Simulation summary

Calculations on Sr6AmO8 (Fm-3m) with DFT-r2SCAN yield an Am atomic magnetic moment μ(Am) of 4.60 μB.
With PET-MAD-S 1.6 (machine-learned potential), we obtain for indium gallium arsenide (In6GaAs7) (R3m) (remark: without LO-TO splitting) a top zone-centre optical mode of 253 cm⁻¹.
Calculations on platinum copper germanide (Pt2Cu5Ge) (Pbam) with DFT-r2SCAN yield a 400–700 nm absorption cross section per volume of a sphere in water in the small-particle limit of 20 μm²/μm³ and a 700–1350 nm absorption cross section per volume of a sphere in water in the small-particle limit of 3.9 μm²/μm³.
Calculations on rubidium rhodium selenide (Rb2RhSe2) (Immm) with r2SCAN+rVV10 yield a V/N of 29 Å3/atom.
With r2SCAN+rVV10, we obtain for amorphous As13Se58S29 (remark: a learned potential made the glass; its conductivities tend to be high) a k_min(300 K) in the Cahill-Pohl model of 0.24 W/m-K, a Cahill–Pohl κ_min(T → ∞) of 0.24 W/m-K, a longitudinal sound velocity of 2.03 km/s and a transverse elastic wave velocity of 1.06 km/s.
With DFT-HSE06, we obtain for EuGd(PO4)2 (I-4m2) a calculated band gap of 3.4 eV.
With DFT-HSE06, we obtain for ordered BaCaSi0.5Ge0.5S4 (Pm) a calculated band gap of 3.6 eV.
Calculations on C9H11FN6O2 (P-1) with r2SCAN+rVV10 yield a me* at 15° from [111] of 2.2 m_0, a me* at 23° from [11−1] of 4.3 m_0 and a me* at 25° from [1−10] of 16 m_0.
With DFT-r2SCAN, we obtain for NaHSeO4 (P2_1/c) an effective mass of electrons along the crystallographic b axis of 0.62 m_0, a mn* at 15° to the bc-plane normal of 0.64 m_0 and an effective electron mass at 15° to the c direction of 0.67 m_0.
With DFT-r2SCAN, we obtain for Zn4B2S6O25 (P-3) a ΔE_hull of 0.0 meV atom⁻¹, a cohesive energy Ec of 4.53 eV per atom and a ρ_calc of 3.49 g/cm3.
Calculations on C11H7O3Re (P-1) with r2SCAN + SOC yield a spin splitting ΔEVB of 0.00 meV, a valence-band spin-splitting coefficient α of 0.00 eV Å, a conduction band spin-splitting energy of 0.00 meV and a spin-splitting coefficient α for conduction electrons of 0.00 eV Å.
With DFT-r2SCAN, we obtain for Ca4AlGe3 (Pmm2) a shear modulus of 36.8 GPa, a Young's modulus E of 88.0 GPa, a Poisson ratio (ν) of 0.20, a ρ_calc of 3.30 g/cm3, a bulk modulus (K) of 48.3 GPa and a universal elastic anisotropy index of 0.10.